DFT results

formula & space group & case & theory & result & measured \\
\hline
Fe3Co2 & I4/mmm & - & r²SCAN & plasma frequency 6.52 eV; rms Fermi velocity 7.60 ×10⁵ m/s; resistivity times mean free path 10.6 ×10⁻¹⁶ Ω m²; lowest plasma frequency 6.51 eV; highest plasma frequency 6.55 eV; resistivity times mean free path along best axis 10.1 ×10⁻¹⁶ Ω m² & - \\
orthorhombic C7H8BNO2(010) & P2_12_12_1 & top layer H (out of H2N), then 2 H (out of H2O), C (out of CH), C2H (out of C3H2), O, CH (out of C3H2), H (out of CH), 2 C, B, H, O (out of H2O), HN (out of H2N) and C, from the bulk band edges & HSE & surface electron affinity 1.76 eV & - \\
rhombohedral CuFeO2 & R-3 & - & r2SCAN+U & computed band gap 1.66 eV & CuFeO2 (R-3m): band gap 1.5 eV (p-type) \\
monoclinic Al3AsTe3 & Cm & - & r2SCAN+rVV10 and r2SCAN & largest longitudinal e 0.22 C/m²; largest longitudinal d 2.7 pC/N; largest shear d 4.7 pC/N; size of hydrostatic d 2.5 pC/N; largest longitudinal g 31.3 mV m/N; largest thickness coupling k2 0.6 % & - \\